{"compound": "UCsCl₆", "space_group": "#166", "method": "r2SCAN+U", "electron effective mass [m0]": 7.40}
{"compound": "Mg5Zn2Se3Te4", "space_group": "R3m", "method": "LDA", "electron effective mass [m0]": 0.14}
{"compound": "Sn2PtSeS5", "space_group": "Cm", "method": "r2SCAN+rVV10", "electron effective mass [m0]": 0.57}
{"compound": "C13H10CdFNO5", "space_group": "P-1", "method": "r2SCAN+rVV10", "electron effective mass [m0]": 12.00}
{"compound": "CdAs₂PbO₆", "space_group": "#146", "method": "r2SCAN", "electron effective mass [m0]": 0.56}
{"compound": "K₂CdTe₂O₆", "space_group": "#166", "method": "r2SCAN", "electron effective mass [m0]": 2.20}
{"compound": "Li₆S₂Se", "space_group": "#139", "method": "TASK", "remark": "doubtful", "electron effective mass [m0]": 0.39}
{"compound": "Bi₄SeSTe₄", "space_group": "#6", "method": "OFR2", "electron effective mass [m0]": 0.20}